Calculated properties

When the (10-3) facet of mangangordonite (MnAl2(PO4)2(OH)2·8H2O) (terminated by 2 O over O2H6) is calculated with r2SCAN+U, the theoretical surface bandgap E_g is 4.18 eV.

When zinc blende MgS(100) surface (terminated by half a plane of Mg over S) is calculated with DFT (r2SCAN), the theoretical surface bandgap E_g is 3.53 eV.

We ran DFT (r2SCAN) on the (01-1) surface of Ca4HfN4 (space group P-1) (ending in Ca over N) and found that its theoretical surface bandgap E_g is 1.06 eV.

We ran DFT (r2SCAN) on the (100) surface of AgAlO2 (space group Pna21) (ending in O over AgAl) and found that its theoretical surface bandgap E_g is 0.59 eV.

When C6H8ClCuN2(100) surface (space group C2/c) (terminated by 2 H over H) is calculated with r2SCAN+rVV10, the theoretical surface bandgap E_g is 1.49 eV.

When the (001) facet of cesium cobalt oxide Cs2CoO3 (space group Cmce) (terminated by CsO over CsO and Co) is calculated with r2SCAN+U, the theoretical surface bandgap E_g is 1.81 eV.

When the (102) surface of BaYFe2O5 (space group P4/mmm) (ending in half a plane of O over O and O) is calculated with r2SCAN+U, the theoretical surface bandgap E_g is 1.00 eV.

We ran r2SCAN+rVV10 on the (10-14) facet of rubidium cerium telluride RbCeTe2 (space group R-3m) (terminated by Te over RbCe) and found that its theoretical surface bandgap E_g is 1.01 eV.

When the (100) surface of Pb2MoO5 (space group C2/m) (ending in O over Mo) is calculated with DFT (r2SCAN), the theoretical surface bandgap E_g is 2.98 eV.

We ran DFT (r2SCAN) on the (11-1) facet of lanthanum tungsten oxide La2W3O12 (space group C2/c) (terminated by half a plane of O over O, O, WO, half a plane of O and La) and found that its theoretical surface bandgap E_g is 3.94 eV.

When the (001) facet of magnesium niobium oxide MgNb2O6 (space group P42/mnm) (terminated by half a plane of MgO2 over NbO2) is calculated with DFT (r2SCAN), the theoretical surface bandgap E_g is 2.62 eV.

We ran r2SCAN+rVV10 on Sb2AsSe2(100) surface (space group C2/m) (terminated by Se over Sb and As) and found that its theoretical surface bandgap E_g is 0.11 eV.

When Bi3AsSe3(10-1) surface (space group P21/m) (terminated by Se over Se and Bi) is calculated with r2SCAN+rVV10, the theoretical surface bandgap E_g is 0.57 eV.

When the (011) facet of barium lanthanum silver telluride BaLaAgTe3 (space group Cmcm) (terminated by Ag over Te) is calculated with r2SCAN+rVV10, the theoretical surface bandgap E_g is 0.97 eV.

We ran DFT (r2SCAN) on the (102) surface of MgCdZn2S4 (space group I-42m) (ending in MgCdZn2S4 over MgCdZn2S4) and found that its theoretical surface bandgap E_g is 2.61 eV.

We ran DFT (r2SCAN) on YCuOTe(101) surface (space group P4/nmm) (terminated by Te over CuO) and found that its theoretical surface bandgap E_g is 0.93 eV.

When the (001) surface of CuZn2GaS4 (space group I-42m) (ending in half a plane of Zn over 2 S) is calculated with DFT (r2SCAN), the theoretical surface bandgap E_g is 1.75 eV.

We ran r2SCAN+rVV10 on the (100) surface of PbTe2 (space group Pa-3) (ending in Te over Pb) and found that its theoretical surface bandgap E_g is 0.35 eV.

When the (010) surface of MgCdTe2 (space group Cm) (ending in MgCdTe2 over MgCdTe2) is calculated with r2SCAN+rVV10, the theoretical surface bandgap E_g is 2.05 eV.

We ran DFT (r2SCAN) on NdBO3(001) surface (space group Pnma) (terminated by O over Nd) (remark: 4f levels left out) and found that its theoretical surface bandgap E_g is 4.28 eV.

When ε-Bi2O3(100) surface (terminated by Bi over O) is calculated with DFT (r2SCAN), the theoretical surface bandgap E_g is 2.70 eV.